We ran r²SCAN+rVV10 on half-Heusler LuPdBi and found that its net magnetic moment per formula unit is 0.00 μB.
When Fe2IrPt2 (space group I4/mmm) is calculated with r2SCAN meta-GGA, the net magnetic moment per formula unit is 0.00 μB.
When IrSeI (space group Pnma) is calculated with rev-vdW-DF2, the net magnetic moment per formula unit is 0.00 μB.
When Mn2FeCo (space group F-43m) is calculated with r2SCAN meta-GGA (remark: the magnetic order is undecided), the net magnetic moment per formula unit is 4.31 μB.
When FeCoGa (space group P3m1) is calculated with r2SCAN meta-GGA (remark: another spin order may be lower), the net magnetic moment per formula unit is 3.38 μB.
We ran r²SCAN+rVV10 on As2Se5 (space group Fdd2) and found that its net magnetic moment per formula unit is 0.00 μB.
We ran r2SCAN meta-GGA on AuCd3 (space group P63cm) and found that its net magnetic moment per formula unit is 0.00 μB.
When Pd2B (space group Pa-3) is calculated with r2SCAN meta-GGA, the net magnetic moment per formula unit is 0.00 μB.